Calculated properties

| Compound | Symmetry | Case | Method | Remark | Result | experiment |
|---|---|---|---|---|---|---|
| Al6P5As | P-4m2 | - | GFN1-xTB (tight binding) | - | bulk modulus 69 GPa | - |
| ordered HfAsTe0.5S0.5 | #44 | - | r2SCAN meta-GGA | - | field gradient Vzz (S) -1.47 ×10²¹ V/m²; field gradient's asymmetry (S) 0.07; quadrupole coupling size (S) 2.46 MHz; highest NQR line (S) 1.23 MHz | - |
| Ti4CuC2S | #187 | - | r2SCAN meta-GGA | - | resistivity times mean free path along worst axis 29.3 ×10⁻¹⁶ Ω m²; spin polarisation of current -4 % | - |
| TiPd7 | I4/mmm | - | vdW-DF2 | - | density of states within about 0.2 eV of the Fermi level 0.954 states/eV per atom | - |
| Heusler Ni2ZrIn | Fm-3m | - | r2SCAN meta-GGA | - | mean linear thermal expansion (1000 K) 13.2 ppm/K; mean linear thermal expansion (1300 K) 13.3 ppm/K | - |
| rutile magnesium fluoride | - | - | HSE06 hybrid DFT | - | electronic permittivity 1.92; refractive index 1.38; birefringence 0.012; reflectance below the gap 0.026; electronic polarisability 1.82 Å³ per formula unit | electronic permittivity = 1.9 (rutile), refractive index = 1.38 (tetragonal, anisotropic), size of the birefringence = 0.012 (single crystal, at 589.3 nm) |
| Bi2MgAlO6 | P21/c | - | HSE06 hybrid DFT | - | sizes of the largest moments within atomic spheres (O) 0.14 μB | - |
| Ti4ZnGa3 (111) | #69 | terminated by a half layer of Zn over Ti | r2SCAN meta-GGA | - | surface energy 2.01 J/m2 | - |
| film of cubic MgO (100) on graphene | - | - | r2SCAN+rVV10 | this method missed its lab check | static permittivity of the film's bulk crystal along the normal 9.38; electronic permittivity of the film's bulk crystal along the normal 3.01 | - |
| Na2BiInO4 | #10 | - | r2SCAN meta-GGA | - | field gradient Vzz (Bi) 7.79 ×10²¹ V/m²; field gradient's asymmetry (Bi) 0.35; quadrupole coupling size (Bi) 79.5 MHz; highest NQR line (Bi) 13.1 MHz; field gradient Vzz (In) 5.19 ×10²¹ V/m²; field gradient's asymmetry (In) 0.16 | - |
| C3H10N2O3 | #14 | - | r2SCAN+rVV10 | - | electron mass (at 2° from [101]) 1.0 m_e; electron mass (along b) 1.1 m_e; electron mass (at 4° from [10−1]) 2.2 m_e | - |
| C12H12Br2CdN2O2 | #2 | - | HSE06 hybrid DFT | - | electronic permittivity 3.24; refractive index 1.80; birefringence 0.316; reflectance below the gap 0.082; electronic polarisability 32.0 Å³ per formula unit | - |
| Sn5Te6 | R-3m | neutral Te vacancy, site 6c at 0 0 0.19, Te-rich | r2SCAN+rVV10 | - | unrelaxed formation energy 1.46 eV | - |
| Cu2Al2TeSe3 | C2 | (110) surface, ending in Cu over Se, from the bulk band edges | HSE06 hybrid DFT | - | surface ionization energy 5.65 eV | - |
| CdSbAs | C2 | - | r2SCAN+rVV10 | - | magnetic moment 0.00 μB/atom | - |
| a-(SnO2)0.444(ZnO)0.386(Ga2O3)0.17 | - | - | r2SCAN with HSE06's shift | a learned potential made the glass | refractive index at 633 nm 2.020 | - |
| CsLiAgCl3 | #63 | - | r2SCAN+rVV10 shifted to the HSE06 gap | - | refractive index at 589 nm (along a) 1.78; refractive index at 589 nm (along b) 1.75; refractive index at 589 nm (along c) 1.77 | - |
| Rh5IrGa6 | #71 | - | r2SCAN meta-GGA | - | absorption of a small sphere in water (400 to 700 nm) 15 μm²/μm³; absorption of a small sphere in water (700 to 1350 nm) 7.5 μm²/μm³ | - |
| Y2CuAuAl6 | #99 | - | r2SCAN meta-GGA | - | resistivity rise at 300 K 0.37 % per K; resistivity at 77 K 2.4 μΩ cm; resistivity of 8nm wire along best of three axes at 300 K 38 μΩ cm; current weighted mean free path at 300 K 14 nm; Drude lifetime at 300 K 17 fs; electronic thermal conductivity by Wiedemann Franz at 300 K 47 W/(m K) | - |
| RhPdAs | F-43m | - | RPA@r2SCAN | doubtful: it includes the strain energy of another functional's geometry | formation energy -0.36 eV/atom | - |
| ordered Mg0.4Cd0.6S0.8Se0.2 (11-20) | #160 | d_slab = 8.2 Å | TPSS | - | surface ionization energy 6.02 eV | - |
| Sb2S5 | C2/c | - | HSE06 hybrid DFT | - | lowest optical phonon at the zone centre (negative if imaginary) 27.24 cm⁻¹ | - |
| palladium(II,IV) fluoride (PdF3) | #167 | - | HSE06 hybrid DFT | - | calculated band gap 0.00 eV | - |
| Ba2PtAuZn6 | Fm-3m | - | r2SCAN meta-GGA | - | states at the Fermi level 0.54 per eV per atom | - |
| MnRhO4 | #65 | - | r2SCAN+U | - | plasma frequency 1.54 eV; rms Fermi velocity 1.79 ×10⁵ m/s; resistivity times mean free path 40.6 ×10⁻¹⁶ Ω m²; lowest plasma frequency 1.23 eV; highest plasma frequency 1.91 eV; resistivity times mean free path along best axis 27.2 ×10⁻¹⁶ Ω m² | - |
| Bi6O5F8 | #1 | - | r2SCAN + spin-orbit coupling | - | valence spin splitting 7 meV; valence spin splitting coefficient α 0.06 eV Å; conduction spin splitting 27 meV; conduction spin splitting coefficient α 0.40 eV Å | - |
| Mg2RuPtCu4 | #139 | - | DFT (PBEsol) | - | formation energy -0.09 eV/atom | - |
| HfTiMoPt | #216 | - | r2SCAN meta-GGA | - | shear modulus 89.2 GPa; Young's modulus 232 GPa; Poisson ratio 0.30; density 12.9 g/cm³; hydrostatic bulk modulus 196 GPa; universal anisotropy index 0.20 | - |
| Ba2GeS4 | Pnma | - | r2SCAN+rVV10 | - | highest phonon frequency 445 cm-1; highest longitudinal phonon frequency at gamma 441 cm-1; mean phonon frequency 174 cm-1; Debye temperature of the mean phonon frequency 334 K; widest phonon gap 132 cm-1; zero point energy 32.3 meV/atom | - |
| Rb2VF6 | Immm | - | r2SCAN+U | - | Curie temperature 0.24 K; mean field temperature 0.32 K; Curie Weiss temperature 0.32 K; magnon bandwidth 0.38 meV; spin wave stiffness 0.85 meV Å²; exchange stiffness 0.00 pJ/m | - |
| TaNb4Cu4Si4 | #87 | - | r2SCAN meta-GGA | - | mean Bader basin volume (Ta) 16.0 Å³; mean Bader basin volume (Nb) 14.6 Å³; mean Bader basin volume (Cu) 12.2 Å³; mean Bader basin volume (Si) 15.5 Å³ | - |
| C20H12As4S4 | #15 | - | PET-MAD-S 1.6+D3(BJ) (machine-learned potential) | - | lowest optical phonon at the zone centre (negative if imaginary) 15.09 cm⁻¹ | - |